First-principles data

## Sr2ZnO3 (Immm)
r²SCAN+U results
conventional cell volume: 179.0 Å³
number of atoms in the cell: 12